First-principles data

At the rev-vdW-DF2 level, SrZnPbAs2 in R-3m, No. 166 shows a magnetic moment of 0.00 μB per formula unit.

At the r²SCAN+U level, Zn2FeScO5 in P6_3/mmc, No. 194 shows a net moment per formula unit of 0.00 μB.

At the r²SCAN+rVV10 level, HgAlSbTe in R3m, No. 160 shows a magnetic moment per formula unit of 0.00 μB.

At the DFT-r2SCAN level, NaLi5Ba3Fe3Al3As8P in Pmmn shows a magnetic moment of 0.00 μB per formula unit.

At the r²SCAN+rVV10 level, Re3IBr8 in Cm shows a net moment per formula unit of 0.00 μB.

According to DFT-HSE06, Be3(PO4)2 (beryllium phosphate) in C2/c, No. 15 has a total magnetic moment of 0.00 μB per formula unit.

At the r²SCAN+rVV10 level, Cs2Zr3Se6 in Cm shows a total magnetic moment per formula unit of 0.00 μB.

At the DFT-r2SCAN level, Zr4Te8F in P3m1, No. 156 shows a magnetic moment of 0.00 μB per formula unit.